First-principles data

When Fe4CoBi4 [I4/m] is calculated with MACE-MPA-0 (machine-learned potential), the volume of the unit cell is 368.1 Å³ and the number of atoms in the cell is 18.
When Au3TaSe3S [R3m] is calculated with HSE06, the unit cell volume (hexagonal axes, 24 atoms) is 671.4 Å³.
When RbAu2Br7 (rubidium gold bromide) [C2, No. 5] is calculated with r2SCAN+rVV10, the conventional cell volume (Z = 2) is 684.4 Å³.
We ran r2SCAN+D4 on Zn2In2S5 (zinc indium sulfide) [R3m, No. 160] and found that its volume of the unit cell (hexagonal axes) is 589.7 Å³ and its number of atoms in the cell is 27.
When WMo3O12 (tungsten molybdenum oxide) [Pm, No. 6] is calculated with r2SCAN+rVV10, the unit cell volume is 197.1 Å³ and the number of atoms in the cell is 16.
When Lu3TaO7 [C2221] is calculated with PBEsol, the unit cell volume is 557.8 Å³, the number of formula units Z is 4 and the volume per atom is 12.68 Å³.
When the Li-Ca-Zn compound LiCa2Zn [Amm2, No. 38] is calculated with r2SCAN, the volume of the conventional unit cell (8 atoms) is 227.9 Å³.
When Rb2KNaCu2Sb2 [Pm, No. 6] is calculated with PET-OMat-S (machine-learned potential), the unit-cell volume is 267.6 Å³ and the number of formula units Z is 1.
We ran PBE on strontium peroxide (SrO2) [I4/mmm, No. 139] and found that its unit cell volume is 87.08 Å³, its number of atoms in the cell is 6 and its volume per atom is 14.51 Å³.
When In2Al2P3As [Pmm2, No. 25] is calculated with GFN1-xTB (tight binding), the volume of the conventional unit cell is 190.9 Å³ and the number of formula units Z is 1.
We ran r2SCAN+SOC on Sr2PtAgN (strontium platinum silver nitride) [P4/mmm, No. 123] and found that its unit cell volume is 112.8 Å³ and its number of formula units Z is 1.
We ran r2SCAN on Ho3Mg3PdIn2H [Amm2] and found that its volume of the unit cell is 427.2 Å³ and its number of formula units Z is 2.
When the Ag-Al compound Ag8Al [I4/mmm, No. 139] is calculated with r2SCAN, the conventional cell volume is 306.4 Å³ and the number of formula units Z is 2.
We ran r2SCAN on the Sc-Ni-Pt compound Sc3NiPt2 [P4/mmm, No. 123] and found that its unit cell volume is 102.2 Å³, its number of formula units Z is 1 and its volume per atom is 17.03 Å³.
When FeCo2Al4 [I4/mmm] is calculated with optB88-vdW, the volume of the unit cell (Z = 2) is 182.0 Å³.
When B2 PdCa is calculated with PBEsol, the volume of the conventional unit cell is 41.73 Å³ and the number of atoms in the cell is 2.
We ran r2SCAN on Sr3Cu4Sb4 [C2/m] and found that its volume of the unit cell is 542.1 Å³ and its number of atoms in the cell is 22.
When tin monosulfide (SnS) [Pnma, No. 62] is calculated with r2SCAN (remark: doubtful: it relaxed to a cell whose proportions differ from the given one's by over 8%), the cell volume V (Z = 4) is 204.8 Å³.
We ran PBEsol on the Dy-Cd compound Dy4Cd [I4/mmm, No. 139] and found that its conventional cell volume is 276.8 Å³ and its number of atoms in the cell is 10.
When Rb2TaAgPo4 [Fddd, No. 70] is calculated with r2SCAN+rVV10, the unit cell volume is 2525 Å³ and the number of atoms in the cell is 64.
We ran GFN1-xTB (tight binding) on Ga2Al4SbPAs4 [C222, No. 21] and found that its volume of the unit cell is 548.3 Å³ and its number of atoms in the cell is 24.
When the Mn-Fe-Co compound Mn14FeCo [P4/mmm, No. 123] is calculated with MEAM (force field), the cell volume is 196.9 Å³, the number of formula units Z is 1 and the volume per atom is 12.31 Å³.
We ran HSE06 on Y2FeAl6 [Fm-3m] (remark: doubtful) and found that its volume of the conventional unit cell (Z = 4) is 672.2 Å³.
When C8H4O6U [C2/c, No. 15] is calculated with r2SCAN+rVV10, the unit-cell volume (Z = 4) is 864.1 Å³.